Computed values

With PET-OMat-S (machine-learned potential), we obtain for W2CoRh (P1) a unit cell volume of 56.51 Å³, a number of atoms in the cell of 4 and a volume per atom of 14.13 Å³. With OFR2, we obtain for BaAuSn (P6_3/mmc) a unit cell volume of 186.2 Å³ and a number of formula units Z of 2.